compound, space group, case, theory, remark, result, measured
hexagonal MoP, -, -, r²SCAN, -, "constant-volume heat capacity (Cv, 50 K) 3.8 J/(mol K); constant-volume heat capacity (Cv, 100 K) 16.6 J/(mol K); constant-volume heat capacity (Cv, 200 K) 34.8 J/(mol K); constant-volume heat capacity (Cv, 298 K) 42.0 J/(mol K); constant-volume heat capacity (Cv, 600 K) 47.8 J/(mol K); constant-volume heat capacity (Cv, 1000 K) 49.0 J/(mol K)", -
I5 Po1 Ra4, "Immm, #71", -, r2SCAN+rVV10, -, energy above the hull (EAH) 89 meV atom⁻¹; E_coh 3.45 eV atom⁻¹; DOS at E_F 0.35 per eV per atom; Sommerfeld parameter γ from the bare DOS at E_F 8.2 mJ/(mol K²); mass density 5.65 g/cc; formation enthalpy with spin-orbit coupling -1.778 eV atom⁻¹, -
Ti6Fe7Al16, Fm-3m, -, r²SCAN, -, energy above the hull (EAH) 51 meV atom⁻¹; E_coh 4.41 eV atom⁻¹; DOS at E_F 0.46 per eV per atom; Sommerfeld parameter γ from the bare DOS at E_F 31.6 mJ/(mol K²); mass density 4.42 g/cc, -
In2 Lu6 O1, "Fm-3m, #225", -, r²SCAN, -, Grüneisen constant γ at 300 K 1.484; molar heat capacity at constant pressure and 300 K 225.99 J/(mol K); entropy S at T = 298.15 K 396.18 J/(mol K), -
Hf(AsO4)F, C2/m, -, r²SCAN, -, entropy of lattice vibrations at 50 K 9.1 J/(mol K); entropy of lattice vibrations at 100 K 34.3 J/(mol K); entropy of lattice vibrations at 200 K 90.3 J/(mol K); entropy of lattice vibrations at 298 K 136.5 J/(mol K); entropy of lattice vibrations at 600 K 238.0 J/(mol K); entropy of lattice vibrations at 1000 K 322.0 J/(mol K), -
EuAl2Se4, Cccm, -, r2SCAN+rVV10, -, "constant-volume heat capacity (Cv, 50 K) 60.9 J/(mol K); constant-volume heat capacity (Cv, 100 K) 107.8 J/(mol K); constant-volume heat capacity (Cv, 200 K) 147.0 J/(mol K); constant-volume heat capacity (Cv, 298 K) 160.3 J/(mol K); constant-volume heat capacity (Cv, 600 K) 170.8 J/(mol K); constant-volume heat capacity (Cv, 1000 K) 172.9 J/(mol K)", -
ζ-V₄C₃, -, -, r²SCAN, -, energy above the hull (EAH) 95 meV atom⁻¹; E_coh 6.48 eV atom⁻¹; DOS at E_F 0.58 per eV per atom; Sommerfeld parameter γ from the bare DOS at E_F 9.59 mJ/(mol K²); mass density 5.81 g/cc, -
La2 Pt1 Ru1, "P4/mmm, #123", -, r²SCAN, -, energy above the hull (EAH) 109 meV atom⁻¹; E_coh 5.61 eV atom⁻¹; DOS at E_F 0.27 per eV per atom; Sommerfeld parameter γ from the bare DOS at E_F 2.56 mJ/(mol K²); mass density 10.19 g/cc; formation enthalpy with spin-orbit coupling -0.624 eV atom⁻¹, -
Ba2 O8 Ru3, "C2/m, #12", -, "harmonic phonons (r2SCAN, with PBEsol+U's Born charges)", -, "first phonon band gap edge ratio from r2SCAN (upper/lower, 1 when there is no gap) 1; zero-point energy (r2SCAN) 61.0 meV atom⁻¹; r2SCAN vibrational entropy at 298 K 281 J/(mol K); harmonic vibrational heat capacity at 298 K calculated with r2SCAN 256 J/(mol K)", -
Fe2 Ir1 Rh5, "I4/mmm, #139", -, r²SCAN, -, energy above the hull (EAH) 32 meV atom⁻¹; E_coh 5.56 eV atom⁻¹; DOS at E_F 0.88 per eV per atom; Sommerfeld parameter γ from the bare DOS at E_F 16.64 mJ/(mol K²); mass density 12.58 g/cc; formation enthalpy with spin-orbit coupling -0.103 eV atom⁻¹, -
Ni8 V1, "I4/mmm, #139", -, r²SCAN, -, energy above the hull (EAH) 8 meV atom⁻¹; E_coh 4.75 eV atom⁻¹; DOS at E_F 0.99 per eV per atom; Sommerfeld parameter γ from the bare DOS at E_F 20.97 mJ/(mol K²); mass density 9.03 g/cc, -
SrCd2, Imma, -, r²SCAN, -, energy above the hull (EAH) 0.0 meV atom⁻¹; E_coh 1.69 eV atom⁻¹; DOS at E_F 0.59 per eV per atom; Sommerfeld parameter γ from the bare DOS at E_F 4.20 mJ/(mol K²); mass density 5.96 g/cc, -
As3 Ca1 La2, "P-3m1, #164", -, r2SCAN+rVV10, -, energy above the hull (EAH) 114 meV atom⁻¹; E_coh 4.85 eV atom⁻¹; DOS at E_F 0.90 per eV per atom; Sommerfeld parameter γ from the bare DOS at E_F 12.72 mJ/(mol K²); mass density 5.25 g/cc, -
Al1 As1 Cd1 Te1, "R3m, #160", -, PET-OMAD-S (machine-learned potential), -, softest optical mode frequency at q = 0 (negative if unstable) 42.33 1/cm; mean coefficient of linear thermal expansion at T = 300 K 4.032 10⁻⁶/K; linear thermal expansion coefficient perpendicular to the c axis at 300 K 0.637 10⁻⁶/K; linear thermal expansion coefficient parallel to the c axis at 300 K 10.82 10⁻⁶/K; Grüneisen constant γ at 300 K 0.444; molar heat capacity at constant pressure and 300 K 93.92 J/(mol K), -
C1 Co1 Mn1 Si2 Y2, "Cm, #8", -, r²SCAN, -, energy above the hull (EAH) 5 meV atom⁻¹; E_coh 5.40 eV atom⁻¹; DOS at E_F 0.42 per eV per atom; Sommerfeld parameter γ from the bare DOS at E_F 7.00 mJ/(mol K²); mass density 5.44 g/cc, -
Au1 Pd1, "Pmma, #51", -, PBEsol+DMFT, -, coefficient of the T-linear term in the electronic heat capacity 1.362 mJ/(mol K²), -
In1 N6 Sc5, "Pmmm, #47", -, r²SCAN, -, softest optical mode frequency at q = 0 (negative if unstable) 112.9 1/cm; mean coefficient of linear thermal expansion at T = 300 K 7.942 10⁻⁶/K; Grüneisen constant γ at 300 K 1.810; molar heat capacity at constant pressure and 300 K 233.8 J/(mol K); entropy S at T = 298.15 K 203.6 J/(mol K), -
AgAl4Te7, Pmn21, -, r2SCAN+rVV10, -, energy above the hull (EAH) 109 meV atom⁻¹; E_coh 3.33 eV atom⁻¹; DOS at E_F 0.09 per eV per atom; Sommerfeld parameter γ from the bare DOS at E_F 2.5 mJ/(mol K²); mass density 4.38 g/cc; formation enthalpy with spin-orbit coupling -0.347 eV atom⁻¹, -
Ca2 Cr1 N3, "P-1, #2", -, r²SCAN, -, entropy of lattice vibrations at 50 K 4.8 J/(mol K); entropy of lattice vibrations at 100 K 24.6 J/(mol K); entropy of lattice vibrations at 200 K 72.0 J/(mol K); entropy of lattice vibrations at 298 K 112.8 J/(mol K); entropy of lattice vibrations at 600 K 201.0 J/(mol K); entropy of lattice vibrations at 1000 K 273.6 J/(mol K), -
Mo1 Nb2 W1, "P4mm, #99", -, PBEsol+DMFT, -, coefficient of the T-linear term in the electronic heat capacity 5.788 mJ/(mol K²), -
ThFe4P2, Pnnm, -, r²SCAN, -, energy above the hull (EAH) 59 meV atom⁻¹; E_coh 5.07 eV atom⁻¹; DOS at E_F 0.48 per eV per atom; Sommerfeld parameter γ from the bare DOS at E_F 7.98 mJ/(mol K²); mass density 8.48 g/cc; formation enthalpy with spin-orbit coupling -0.590 eV atom⁻¹, -
Au2 Pd1 Sc4 Zn1, "R-3m, #166", -, r²SCAN, -, energy above the hull (EAH) 6 meV atom⁻¹; E_coh 4.33 eV atom⁻¹; DOS at E_F 0.59 per eV per atom; Sommerfeld parameter γ from the bare DOS at E_F 11.12 mJ/(mol K²); mass density 8.23 g/cc; formation enthalpy with spin-orbit coupling -0.783 eV atom⁻¹, -
Fe3Ge, Pm-3m, -3% uniaxial strain along [111], PBEsol+DMFT, -, coefficient of the T-linear term in the electronic heat capacity 127.88 mJ/(mol K²), -
Co2 Pt1 Rh5, "I4/mmm, #139", -, PBEsol+DMFT, -, coefficient of the T-linear term in the electronic heat capacity 58.848 mJ/(mol K²), -
Nb1 Pt4, "I4/m, #87", -, PBEsol+DMFT, -, coefficient of the T-linear term in the electronic heat capacity 13.240 mJ/(mol K²), -
Mn3P, I-4, -, r²SCAN, -, energy above the hull (EAH) 24 meV atom⁻¹; E_coh 3.66 eV atom⁻¹; DOS at E_F 0.60 per eV per atom; Sommerfeld parameter γ from the bare DOS at E_F 5.72 mJ/(mol K²); mass density 6.20 g/cc, density = 6.753 g/cm³ (X-ray)
Ca2 Cu4 In3, "Cmce, #64", -, r²SCAN, -, energy above the hull (EAH) 115 meV atom⁻¹; E_coh 3.21 eV atom⁻¹; DOS at E_F 0.40 per eV per atom; Sommerfeld parameter γ from the bare DOS at E_F 8.37 mJ/(mol K²); mass density 6.37 g/cc, -
HfCoAl, P-62m, -, r²SCAN, -, energy above the hull (EAH) 11 meV atom⁻¹; E_coh 5.41 eV atom⁻¹; DOS at E_F 0.58 per eV per atom; Sommerfeld parameter γ from the bare DOS at E_F 4.08 mJ/(mol K²); mass density 9.55 g/cc; formation enthalpy with spin-orbit coupling -0.521 eV atom⁻¹, -
C3 S2 Te1 Y6, "C2/m, #12", -, r²SCAN, -, energy above the hull (EAH) 42 meV atom⁻¹; E_coh 5.99 eV atom⁻¹; DOS at E_F 0.016 per eV per atom; Sommerfeld parameter γ from the bare DOS at E_F 0.5 mJ/(mol K²); mass density 5.20 g/cc; formation enthalpy with spin-orbit coupling -1.347 eV atom⁻¹, -
Al1 Co1 U1, "P-62m, #189", -, r²SCAN, -, energy above the hull (EAH) 69 meV atom⁻¹; E_coh 4.88 eV atom⁻¹; DOS at E_F 0.80 per eV per atom; Sommerfeld parameter γ from the bare DOS at E_F 5.67 mJ/(mol K²); mass density 10.68 g/cc; formation enthalpy with spin-orbit coupling -0.336 eV atom⁻¹, "Sommerfeld coefficient = 68.1 mJ/(mol K²) (ZrNiAl type, low-temperature C/T, lowest T or extrapolated to 0 K)"
Ba2 Nb2 O7, "Cmc2₁, #36", -, r²SCAN, -, "constant-volume heat capacity (Cv, 50 K) 47 J/(mol K); constant-volume heat capacity (Cv, 100 K) 107 J/(mol K); constant-volume heat capacity (Cv, 200 K) 182 J/(mol K); constant-volume heat capacity (Cv, 298 K) 219 J/(mol K); constant-volume heat capacity (Cv, 600 K) 256 J/(mol K); constant-volume heat capacity (Cv, 1000 K) 267 J/(mol K)", -
"non-crystalline tin-germanium-tellurium-selenium (11 at.% Sn, 12 at.% Ge, 39 at.% Te and 38 at.% Se)", -, -, r2SCAN+rVV10, a learned potential made the glass, vibrational entropy at 300 K 5.52 k_B per atom; ZPVE 21.9 meV atom⁻¹, -